Computed values

According to Boltzmann equation in r2SCAN+U, rhombohedral AlCrO3 (R-3, rhombohedral) (remark: without scattering by spins) has a ratio of the best direction's lattice thermal conductivity to the worst's at 300 K by the Boltzmann equation in r2SCAN+U of 1.06, a lattice thermal conductivity in its worst direction at 300 K by the Boltzmann equation in r2SCAN+U of 31.86 W/(m K) and a mean lattice thermal conductivity in r2SCAN+U at 300 K of 32.45 W/(m K).
At the Boltzmann equation in r2SCAN+U level, monoclinic MgNiP4O12 (C2/c, monoclinic) (remark: without scattering by spins) shows a ratio of the best direction's lattice thermal conductivity to the worst's at 300 K by the Boltzmann equation in r2SCAN+U of 1.24, a lattice thermal conductivity in its worst direction at 300 K by the Boltzmann equation in r2SCAN+U of 2.33 W/(m K) and a mean lattice thermal conductivity in r2SCAN+U at 300 K of 2.57 W/(m K).